Task: estimate the PBE result for B2 IrY (space group Pm3̄m, No. 221).
Answer: spin magnetic moment μS on the iridium atom 0.00 μ_B